* Ca2Pt2Zn15 (space group R-3m): r²SCAN E_above_hull 41 meV/atom, cohesion energy 2.31 eV/atom, electronic density of states at the Fermi level N(EF) 0.24 per eV per atom, bare Sommerfeld coefficient 10.5 mJ/(mol K²), calculated density 8.03 g/cm^3, formation energy with SOC -0.320 eV/atom
* Bi₂GaIn₃ (space group Pmc2₁): r2SCAN+rVV10 E_above_hull 97 meV/atom, cohesion energy 2.61 eV/atom, electronic density of states at the Fermi level N(EF) 0.35 per eV per atom, bare Sommerfeld coefficient 4.92 mJ/(mol K²), calculated density 8.36 g/cm^3, formation energy with SOC 0.074 eV/atom
* B₆CoCr₉ (space group I4/m): r²SCAN E_above_hull 44 meV/atom, cohesion energy 4.85 eV/atom, electronic density of states at the Fermi level N(EF) 0.54 per eV per atom, bare Sommerfeld coefficient 20.3 mJ/(mol K²), calculated density 6.72 g/cm^3
* Ag₅Sr (space group P6/mmm): r²SCAN E_above_hull 0.0 meV/atom, cohesion energy 2.87 eV/atom, electronic density of states at the Fermi level N(EF) 0.38 per eV per atom, bare Sommerfeld coefficient 5.28 mJ/(mol K²), calculated density 8.02 g/cm^3; vs observed: density 8.16 g/cm³ (hexagonal)
* Fe₂Rh₅V (space group Pbam): r²SCAN E_above_hull 90 meV/atom, cohesion energy 5.39 eV/atom, electronic density of states at the Fermi level N(EF) 0.46 per eV per atom, bare Sommerfeld coefficient 8.64 mJ/(mol K²), calculated density 10.34 g/cm^3
* Ti2(PO4)3 (space group R-3c): r²SCAN E_above_hull 55 meV/atom, cohesion energy 5.77 eV/atom, electronic density of states at the Fermi level N(EF) 0.43 per eV per atom, bare Sommerfeld coefficient 17.2 mJ/(mol K²), calculated density 2.72 g/cm^3
* Mg₃Sr₂ (space group Cmce): r²SCAN E_above_hull 65 meV/atom, cohesion energy 1.78 eV/atom, electronic density of states at the Fermi level N(EF) 0.74 per eV per atom, bare Sommerfeld coefficient 8.75 mJ/(mol K²), calculated density 2.31 g/cm^3
* NiPdV (space group Pmmn): r²SCAN E_above_hull 37 meV/atom, cohesion energy 4.71 eV/atom, electronic density of states at the Fermi level N(EF) 0.68 per eV per atom, bare Sommerfeld coefficient 4.83 mJ/(mol K²), calculated density 9.36 g/cm^3
* CrCu₃F₁₂Tl₂ (space group C2/m): r2SCAN+U E_above_hull 32 meV/atom, electronic density of states at the Fermi level N(EF) 0.10 per eV per atom, bare Sommerfeld coefficient 4.1 mJ/(mol K²), calculated density 5.55 g/cm^3, formation energy with SOC -2.119 eV/atom
* Au₃NbTi₄ (space group P4/mmm): r²SCAN E_above_hull 85 meV/atom, cohesion energy 4.75 eV/atom, electronic density of states at the Fermi level N(EF) 0.90 per eV per atom, bare Sommerfeld coefficient 16.96 mJ/(mol K²), calculated density 10.57 g/cm^3, formation energy with SOC -0.346 eV/atom
* CaCuN (space group P4/mmm): r²SCAN E_above_hull 89 meV/atom, cohesion energy 4.16 eV/atom, electronic density of states at the Fermi level N(EF) 0.15 per eV per atom, bare Sommerfeld coefficient 1.05 mJ/(mol K²), calculated density 4.26 g/cm^3
* V4FeGaC2 (space group P-6m2): r²SCAN E_above_hull 86 meV/atom, cohesion energy 5.60 eV/atom, electronic density of states at the Fermi level N(EF) 0.47 per eV per atom, bare Sommerfeld coefficient 8.80 mJ/(mol K²), calculated density 6.38 g/cm^3
* LaYAgSn (space group F-43m): r²SCAN E_above_hull 103 meV/atom, cohesion energy 4.12 eV/atom, electronic density of states at the Fermi level N(EF) 0.55 per eV per atom, bare Sommerfeld coefficient 5.24 mJ/(mol K²), calculated density 6.88 g/cm^3, formation energy with SOC -0.576 eV/atom
* Co₃Cu₄Zr₂ (space group Fmmm): r²SCAN E_above_hull 0.0 meV/atom, cohesion energy 4.79 eV/atom, electronic density of states at the Fermi level N(EF) 0.56 per eV per atom, bare Sommerfeld coefficient 11.97 mJ/(mol K²), calculated density 8.42 g/cm^3
* AuPtSn₆ (space group C2/m): r²SCAN E_above_hull 60 meV/atom, cohesion energy 3.72 eV/atom, electronic density of states at the Fermi level N(EF) 0.50 per eV per atom, bare Sommerfeld coefficient 9.44 mJ/(mol K²), calculated density 8.44 g/cm^3, formation energy with SOC -0.145 eV/atom
* Cu₃Mg₂Zn (space group P6₃/mmc): r²SCAN E_above_hull 0.0 meV/atom, cohesion energy 2.94 eV/atom, electronic density of states at the Fermi level N(EF) 0.34 per eV per atom, bare Sommerfeld coefficient 4.86 mJ/(mol K²), calculated density 5.86 g/cm^3